Calculated properties

| crystal | symmetry | method | remark | result |
|---|---|---|---|---|
| YIn2ScO6 | P1, No. 1 | vdW-DF3-opt1 | - | unit-cell volume (Z = 2) 264.0 Å³ |
| Cs2YbI2Cl2 | I4/mmm | r2SCAN+rVV10 | - | unit-cell volume 553.3 Å³; number of atoms in the cell 14 |
| Sr2Zn2O(BO3)2 | P-3, No. 147 | r2SCAN+rVV10 | - | unit-cell volume (13 atoms) 171.5 Å³; volume per atom 13.19 Å³ |
| BaAgNiAl5 | C2/m, No. 12 | r²SCAN | - | unit-cell volume 622.2 Å³; number of formula units Z 4 |
| W2MoSi6 | Immm, No. 71 | PET-OMat-S (machine-learned potential) | - | unit-cell volume (Z = 2) 245.6 Å³; volume per atom 13.65 Å³ |
| BiYO3 | P3m1, No. 156 | PET-MAD-S 1.6 (machine-learned potential) | - | unit-cell volume (5 atoms) 72.16 Å³ |
| MoI3 | P6_3/mcm, No. 193 | r2SCAN+U+rVV10 | - | unit-cell volume (Z = 2) 300.2 Å³ |
| Rb2YScSe2S2 | P2/m, No. 10 | HSE06 | - | unit-cell volume (Z = 1) 220.4 Å³ |
| Mn2NiNbO6 | R3, No. 146 | MACE-MPA-0 (machine-learned potential) | not the ground state | unit-cell volume (hexagonal axes, Z = 3) 341.3 Å³ |
| TeSe | P2, No. 3 | vdW-DF2 | - | unit-cell volume 207.8 Å³; number of formula units Z 3; volume per atom 34.64 Å³ |
| RbBrF4 | I4/mcm, No. 140 | PBE0 | - | unit-cell volume (Z = 4) 488.9 Å³; volume per atom 20.37 Å³ |
| CrB-type ZrAl | Cmcm, No. 63 | optB86b-vdW | - | unit-cell volume 155.8 Å³; number of formula units Z 4 |
| Ta2W6NbMo | Amm2, No. 38 | SOGGA | - | unit-cell volume 320.9 Å³; number of formula units Z 2; volume per atom 16.04 Å³ |
| CoNi2Ge4 | R-3m, No. 166 | GAM | - | unit-cell volume (hexagonal axes) 309.2 Å³; number of atoms in the cell 21 |
| BeZn4S3Te2 | R3m, No. 160 | r²SCAN | - | unit-cell volume (hexagonal axes, 30 atoms) 660.8 Å³ |
| HgGa2Se4 | P-42m, No. 111 | PET-OMAD-S+D3(BJ) (machine-learned potential) | - | unit-cell volume (Z = 1) 169.8 Å³; volume per atom 24.26 Å³ |
| Tl6PbI8 | Fm-3m, No. 225 | r2SCAN+rVV10 | - | unit-cell volume (60 atoms) 2668 Å³; volume per atom 44.46 Å³ |
| Zn2SeTe | P3m1 | Stillinger-Weber (force field) | - | unit-cell volume (4 atoms) 102.6 Å³ |
| ordered Ga0.5Al0.5N | P3m1, No. 156 | r2SCAN+rVV10 | - | unit-cell volume (4 atoms) 43.36 Å³; volume per atom 10.84 Å³ |
| Pd2Sn | Pnma, No. 62 | PET-MAD-S 1.6 (machine-learned potential) | - | unit-cell volume (12 atoms) 202.1 Å³ |
| LiMnOs3 | C2/m | r²SCAN | - | unit-cell volume 585.2 Å³; number of formula units Z 8 |
| SrCaLu2O5 | Cmcm, No. 63 | r²SCAN | - | unit-cell volume 508.7 Å³; number of formula units Z 4; volume per atom 14.13 Å³ |
| Na2Te | Fm-3m | PBEsol | - | unit-cell volume (12 atoms) 381.8 Å³ |
| SrCaS2O8 | R-3, No. 148 | r²SCAN | - | unit-cell volume (hexagonal axes) 463.3 Å³; number of formula units Z 3; volume per atom 12.87 Å³ |
| BN | Fmm2, No. 42 | r2SCAN+rVV10 | - | unit-cell volume (Z = 4) 71.34 Å³; volume per atom 8.917 Å³ |
| CaNi27Si26 | Pm-3m, No. 221 | r²SCAN | - | unit-cell volume 604.8 Å³; number of atoms in the cell 54 |
| Sr2YS3 | P-3m1, No. 164 | AM05 | - | unit-cell volume 146.0 Å³; number of formula units Z 1 |
| HfPd5 | Cmmm, No. 65 | PET-OMat-S (machine-learned potential) | - | unit-cell volume 190.7 Å³; number of formula units Z 2 |
| NaYSSe | R3m, No. 160 | HISS | - | unit-cell volume (hexagonal axes) 288.7 Å³; number of atoms in the cell 12 |
| KAsSe2 | Cc, No. 9 | vdW-DF-cx | - | unit-cell volume 969.9 Å³; number of atoms in the cell 32 |
| Mg3Rh2Sb4 | P-3m1, No. 164 | r2SCAN+rVV10 | - | unit-cell volume 1407 Å³; number of formula units Z 7 |
| C16H22Br6F2N2Si | P-1, No. 2 | r2SCAN+D3(BJ) | - | unit-cell volume (Z = 1) 578.7 Å³ |